Computed values

Q: What does r²SCAN+rVV10 give for 121Sb Mössbauer spectroscopy of nitronium hexafluoroantimonate in Cmmm?
A: The isomer shift (IS) at the Sb site relative to InSb is 10.09 mm/s, the Sb quadrupole coupling constant is 1.49 mm/s, the EFG tensor eigenvalue Vzz for Sb is -3.39 ×10²¹ V/m² and the asymmetry parameter of the electric field gradient at Sb is 0.69.

Q: What does r2SCAN meta-GGA give for the 121Sb Mössbauer spectrum of Pd8SiSb2 in C2/m?
A: The isomer shift (IS) at the Sb site relative to InSb is 1.72 mm/s, the Sb quadrupole coupling constant is 1.18 mm/s, the EFG tensor eigenvalue Vzz for Sb is -2.69 ×10²¹ V/m² and the asymmetry parameter of the electric field gradient at Sb is 0.90.

Task: estimate the r2SCAN meta-GGA result for the 121Sb Mössbauer spectrum of Sc5GeSb2 in Pnma.
Answer: isomer shift (IS) at the Sb site relative to InSb 1.79 mm/s, Sb quadrupole coupling constant 1.97 mm/s, EFG tensor eigenvalue Vzz for Sb -4.48 ×10²¹ V/m² and asymmetry parameter of the electric field gradient at Sb 0.91

Task: estimate the r2SCAN meta-GGA result for 121Sb Mössbauer spectroscopy of La₂Pd₂Sb in P4/mbm.
Answer: isomer shift (IS) at the Sb site relative to InSb 0.88 mm/s, Sb quadrupole coupling constant 9.50 mm/s, EFG tensor eigenvalue Vzz for Sb -21.7 ×10²¹ V/m² and asymmetry parameter of the electric field gradient at Sb 0.00

Task: estimate the r2SCAN meta-GGA result for 121Sb Mössbauer spectroscopy of TmPtSb in F4̄3m.
Answer: isomer shift (IS) at the Sb site relative to InSb 1.71 mm/s and Sb quadrupole coupling constant 0.00 mm/s

Task: estimate the r²SCAN+rVV10 result for 121Sb Mössbauer spectroscopy of Cu₂SbTe₂ in P6₃/mmc.
Answer: isomer shift (IS) at the Sb site relative to InSb -3.64 mm/s, Sb quadrupole coupling constant -8.37 mm/s, EFG tensor eigenvalue Vzz for Sb 19.1 ×10²¹ V/m² and asymmetry parameter of the electric field gradient at Sb 0.00

Task: estimate the r2SCAN meta-GGA result for 121Sb Mössbauer spectroscopy of HfPd₈Sb₂ in Immm.
Answer: isomer shift (IS) at the Sb site relative to InSb 1.59 mm/s, Sb quadrupole coupling constant -1.15 mm/s, EFG tensor eigenvalue Vzz for Sb 2.63 ×10²¹ V/m² and asymmetry parameter of the electric field gradient at Sb 0.79

Task: estimate the r²SCAN+rVV10 result for 121Sb Mössbauer spectroscopy of Cu₃SbTe₄ in I4̄2m.
Answer: isomer shift (IS) at the Sb site relative to InSb -2.55 mm/s, Sb quadrupole coupling constant 0.14 mm/s, EFG tensor eigenvalue Vzz for Sb -0.32 ×10²¹ V/m² and asymmetry parameter of the electric field gradient at Sb 0.00

Task: estimate the r2SCAN meta-GGA result for 121Sb Mössbauer spectroscopy of Cs₃AmSb₂O₆ in P3̄m1.
Answer: isomer shift (IS) at the Sb site relative to InSb 0.44 mm/s, Sb quadrupole coupling constant 12.49 mm/s, EFG tensor eigenvalue Vzz for Sb -28.5 ×10²¹ V/m² and asymmetry parameter of the electric field gradient at Sb 0.00

Q: What does r2SCAN meta-GGA give for the 121Sb Mössbauer spectrum of Pt6SnSb in P4/mmm?
A: The isomer shift (IS) at the Sb site relative to InSb is 0.91 mm/s, the Sb quadrupole coupling constant is -0.88 mm/s, the EFG tensor eigenvalue Vzz for Sb is 2.00 ×10²¹ V/m² and the asymmetry parameter of the electric field gradient at Sb is 0.00.

Q: What does r2SCAN meta-GGA give for the 121Sb Mössbauer spectrum of Au3Sb in Pnma?
A: The isomer shift (IS) at the Sb site relative to InSb is -2.57 mm/s, the Sb quadrupole coupling constant is -1.14 mm/s, the EFG tensor eigenvalue Vzz for Sb is 2.59 ×10²¹ V/m² and the asymmetry parameter of the electric field gradient at Sb is 0.06.

Task: estimate the r2SCAN meta-GGA result for 121Sb Mössbauer spectroscopy of SbAsO₄ in P2₁/c.
Answer: isomer shift (IS) at the Sb site relative to InSb -8.19 mm/s, Sb quadrupole coupling constant 11.43 mm/s, EFG tensor eigenvalue Vzz for Sb -26.1 ×10²¹ V/m² and asymmetry parameter of the electric field gradient at Sb 0.34

Q: What does r2SCAN meta-GGA give for 121Sb Mössbauer spectroscopy of CaCu₄Sb₂ in R3̄m?
A: The isomer shift (IS) at the Sb site relative to InSb is 1.60 mm/s, the Sb quadrupole coupling constant is -0.80 mm/s, the EFG tensor eigenvalue Vzz for Sb is 1.82 ×10²¹ V/m² and the asymmetry parameter of the electric field gradient at Sb is 0.00.

Q: What does r²SCAN+rVV10 give for the 121Sb Mössbauer spectrum of Y2ScSb2 in P4/mbm?
A: The isomer shift (IS) at the Sb site relative to InSb is 1.57 mm/s, the Sb quadrupole coupling constant is -1.55 mm/s, the EFG tensor eigenvalue Vzz for Sb is 3.54 ×10²¹ V/m² and the asymmetry parameter of the electric field gradient at Sb is 0.88.

Task: estimate the r²SCAN+rVV10 result for the 121Sb Mössbauer spectrum of Fr2LiSbBr6 in Fm-3m.
Answer: isomer shift (IS) at the Sb site relative to InSb -9.81 mm/s and Sb quadrupole coupling constant 0.00 mm/s

Q: What does r2SCAN meta-GGA give for 121Sb Mössbauer spectroscopy of Ti₁₂Zn₃Sb in Pmmm?
A: The isomer shift (IS) at the Sb site relative to InSb is 2.77 mm/s, the Sb quadrupole coupling constant is -0.97 mm/s, the EFG tensor eigenvalue Vzz for Sb is 2.20 ×10²¹ V/m² and the asymmetry parameter of the electric field gradient at Sb is 0.05.